DFT results

* monoclinic sodium lithium tin oxide Na2Li2SnO4 [C2/m]: r2SCAN mean distance from the Na site to its 18 nearest neighbours 3.013 Å